First-principles data

Compound & Space group & System & Functional & Remark & Result & lab value \\
\hline
orthorhombic SrCa$_{2}$MoN$_{4}$ & Pmn2$_{1}$, No. 31 & - & HSE06 & - & E$_{f}$ -1.01 eV/atom & - \\
monoclinic LaRh$_{2}$Bi$_{2}$ & P2$_{1}$/m, No. 11 & - & r2SCAN & elastically unstable & C44 19.7 GPa; C55 19.5 GPa; C66 0.5 GPa; C15 6.5 GPa; C25 5.4 GPa; C35 -1.9 GPa & - \\
rhombohedral Na$_{4}$HgP$_{2}$ & R$\bar{3}$m, No. 166 & - & PBE0 & - & calculated smallest direct gap 2.423 eV & - \\
monoclinic Ni$_{4}$B$_{3}$ & - & (11$\bar{1}$) face, top layer Ni, then 2 Ni & r2SCAN & - & electron work function 4.80 eV & - \\
chalcopyrite ZnGeAs2 & I-42d & holes & HSE06 with spin–orbit coupling & - & Seebeck coefficient at 600 K and a carrier concentration of 1e+18 cm⁻³ 530 uV/K; Seebeck coefficient at 600 K and a carrier concentration of 1e+19 cm⁻³ 337 uV/K; Seebeck coefficient at 600 K and a carrier concentration of 1e+20 cm⁻³ 171 uV/K; Seebeck coefficient at 600 K and a carrier concentration of 1e+21 cm⁻³ 70 uV/K & - \\
blue gold (AuIn$_{2}$) & - & under uniaxial strain of +0.75% in the [110] direction & r2SCAN & - & calculated bandgap 0.00 eV & unstrained AuIn2 (Fm-3m): band gap = 0 eV (a metal, no gap) \\
Sn2OF5 & C2/m & Cl substituting for O, 1 in 4 & SevenNet-l3i5 (machine-learned potential) & - & substitution energy E$_{sub}$ 2.48 eV & - \\
monoclinic K$_{3}$PaF$_{7}$ & Cm, No. 8 & - & r2SCAN & - & potassium 3p occupation number per atom 6.0; occupied K 3p band centre relative to the VBM -14.61 eV; protactinium 6d occupation number per atom 1.1; occupied Pa 6d band centre relative to the VBM -7.21 eV; protactinium 5f occupation number per atom 1.7; occupied Pa 5f band centre relative to the VBM -2.62 eV & - \\
hexagonal V$_{4}$ZnSnC$_{2}$ & P$\bar{6}$m2, No. 187 & - & r2SCAN & - & lowest optical phonon frequency at Γ (imaginary shown as negative) 83.35 1/cm & - \\
orthorhombic Ba$_{2}$Al$_{2}$O$_{5}$ & Imma, No. 74 & point defect Cr$_\text{Al}$, Wyckoff position 4e (0, 0.25, 0.07), at the chemical potential limit most favorable to the defect & r2SCAN with HSE06 band edges & The perfect crystal gains by a distortion that a defect or a carrier set off in another calculation, so it is probably unstable at 0 K, and these numbers are for the undistorted form & defect formation energy at the valence band maximum (q = +3) -3.19 eV; defect formation energy at the valence band maximum (q = +2) -2.93 eV; defect formation energy at the valence band maximum (q = +1) -1.44 eV; defect formation energy at the valence band maximum (q = 0) 0.84 eV; defect formation energy at the valence band maximum (q = -1) 3.83 eV; defect formation energy at the valence band maximum (q = -2) 7.25 eV & - \\
orthorhombic Sc$_{2}$InAlN$_{4}$ & Cmmm, No. 65 & - & PBEsol & doubtful & ε$_{s}$ 45.7 & - \\
trigonal Ga$_{2}$HfBr$_{6}$ & P$\bar{3}$1m, No. 162 & - & r2SCAN+rVV10 & - & E(VB) − E(VB−1) 0.83 eV & - \\
YRuCo2Ga4 & R-3m & Zn substituting for Ga (13-fold site), 1 in 16 & r2SCAN & - & DOS near E$_{F}$ (about ±0.4 eV) 0.566 states/eV per atom & - \\
NbVFe2Sb2 & Pm & - & r2SCAN & - & B$_{0}$ 123 GPa & - \\
beta-V$_{2}$O$_{5}$ & - & (001) face & r2SCAN+D4 & - & surface ionization energy 9.09 eV & - \\
tetragonal AgAlSiTe$_{4}$ & I$\bar{4}$, No. 82 & - & r2SCAN+rVV10 & - & C11 50.8 GPa; C12 22.7 GPa; C13 29.6 GPa; C33 51.8 GPa; C44 27.2 GPa; C66 25.8 GPa & - \\
monoclinic Ag$_{2}$CdSnSeS$_{3}$ & Cm, No. 8 & point defect F$_\text{S}$, 2a site at (0.86, 0, 0.72) & HSE06 & - & ε(+/0) − E$_{v}$ 1.11 eV; donor ionization energy (+/0) 0.02 eV & - \\
rhombohedral CoPt$_{3}$ & R$\bar{3}$m, No. 166 & - & r2SCAN & - & lowest optical phonon frequency at Γ (imaginary shown as negative) 49.65 1/cm & - \\
Y3GeS2 & P-3m1 & - & HSE06 & - & DOS near E$_{F}$ (about ±0.2 eV) 0.264 states/eV per atom & - \\
hexagonal NdAuSn & P6$_{3}$/mmc, No. 194 & - & r2SCAN & 4f levels left out & calculated bandgap 0.00 eV & - \\
CuSnH2F8 & P-1 & - & r2SCAN+rVV10 & - & electron mass 20° off the [1$\bar{1}$$\bar{1}$] direction 11 m_e; electron mass 14° off the [101] direction 15 m_e & - \\
MgZrPtGa & F-43m & - & r2SCAN & - & ħω_p (intraband, unscreened) 5.06 eV; position of the lowest plasmon resonance 13.93 eV; solar absorptance of an opaque sample 45 %; T$_{lum}$ (film thickness 10 nm) 32 %; ⟨ε$_{2}$^inter⟩ (800–2500 nm) 24 & - \\
orthorhombic Tl$_{2}$Pd$_{3}$(P$_{2}$O$_{7}$)$_{2}$ & Imma, No. 74 & - & r2SCAN & - & P–O nearest-neighbor distance 1.52 angstrom; Pd–O nearest-neighbor distance 2.01 angstrom; Tl–O nearest-neighbor distance 2.93 angstrom & - \\
hexagonal LaHfGe$_{3}$ & P6$_{3}$/mmc, No. 194 & (11$\bar{2}$0) face, 6.4 Å thick layer & HSE06 & - & electron work function 4.25 eV & - \\
monoclinic Pt$_{5}$Cu & C2/m, No. 12 & - & r2SCAN & - & platinum 5d occupation number per atom 9.0; Pt 5d-band center vs. E$_{F}$ (occupied states) -3.41 eV; copper 3d occupation number per atom 9.7; Cu 3d-band center vs. E$_{F}$ (occupied states) -2.18 eV & - \\
BaNi3Ge2 & C2/m & - & r2SCAN & - & Ba 5d contribution to N(E$_{F}$) in states per eV per Ba atom 0.48; Ni 3d contribution to N(E$_{F}$) in states per eV per Ni atom 0.62; Ge 4s contribution to N(E$_{F}$) in states per eV per Ge atom 0.030; Ge 4p contribution to N(E$_{F}$) in states per eV per Ge atom 0.47 & - \\
orthorhombic Ni$_{3}$MoO$_{4}$(TeO$_{3}$)$_{2}$ & P2$_{1}$2$_{1}$2$_{1}$, No. 19 & - & HSE06 & - & calculated bandgap 3.99 eV & - \\
Lu2Cu(SO4)2(TeO3)2 & P-1 & at 300 K & r2SCAN & - & κ$_{L}$ 2.0 W/m-K; κ$_{lat}$ without phonon-isotope scattering 2.0 W/m-K; κ$_{ph}$ with boundary scattering for 100 nm grains 1.5 W/m-K; thermal diffusivity due to phonons 0.96 mm²/s; C$_{V}$/V 2.09 MJ/(m³ K); heat-capacity-weighted anharmonic phonon linewidth as a percentage of frequency 3.2 & - \\
tetragonal MgVCu$_{4}$Al$_{2}$ & P4/mmm, No. 123 & - & r2SCAN & - & Drude plasma energy ħΩ_p 3.02 eV; rms band velocity at the Fermi level 3.97 ×10⁵ m/s; ρ·λ 23.4 ×10⁻¹⁶ Ω m² & - \\
cubic GaV$_{4}$S$_{8}$ & F$\bar{4}$3m, No. 216 & - & HSE06+D3 & - & E$_{f}$ -1.20 eV/atom & - \\
tetragonal Sc$_{2}$TiCo$_{5}$B$_{2}$ & P4/mbm, No. 127 & - & r2SCAN & - & B$_{0}$ 178 GPa & - \\
triclinic TeSe$_{2}$ & P1, No. 1 & - & r2SCAN with spin–orbit coupling & - & SOC-induced valence-band spin splitting 77 meV; CB spin splitting 23 meV & - \\